Calculated properties

Within GW (G0W0 from r2SCAN), CuAu-ordered copper indium ditelluride is found to have a quasiparticle weight at valence top of 0.70 and a quasiparticle weight at conduction bottom of 0.75.
Within HSE06, F on O's site next to F on O's site in alpha-quartz SiO2 (P3221) is found to have a net spin moment (charge +2) of 0 μB, a net spin moment (charge 0) of 0 μB and a net spin moment (charge -2) of 0 μB.
Within r2SCAN, the (100) surface of RbVO3 (Pbcm) (ending in Rb over O) is found to have a theoretical gap at face of 3.12 eV.
Within HSE06, LaCeOs2P2O2 (P4mm) is found to have a sizes of the largest moments within atomic spheres (Ce) of 0.90 μB.
RuAg (Pm-3m) was studied in LDA, where its theoretical band gap equals 0.00 eV.
HfCuBi (Pmma) was studied in r2SCAN+rVV10, where its hydrostatic bulk modulus equals 46.3 GPa.
Am₃Rb₂O₆ (C2/m) was studied in r2SCAN, where its states at the Fermi level per eV per atom of its element (Am 6d) equals 0.043, its states at the Fermi level per eV per atom of its element (Am 5f) equals 0.90 and its states at the Fermi level per eV per atom of its element (O 2p) equals 0.14.
Within r2SCAN+SOC, p-type carriers in Ti₂PbO₆ (C2/m) (remark: The undoped crystal's own electrons and holes change the coefficient by 10 μV/K or more up to 10¹⁸ per cm³ at 900 K, and the second set's often at heavier doping and lower temperature too. Those values hang on the gap, and on giving electrons and holes the same relaxation time. r2SCAN usually makes a gap too narrow. HSE06 gives these bands a gap of 2.24 eV) is found to have a Seebeck coefficient at 900 K (doping 1e+18 per cm³) of 828 μV/K, a Seebeck coefficient at 900 K (doping 1e+19 per cm³) of 647 μV/K, a Seebeck coefficient at 900 K (doping 1e+20 per cm³) of 449 μV/K and a Seebeck coefficient at 900 K (doping 1e+21 per cm³) of 254 μV/K.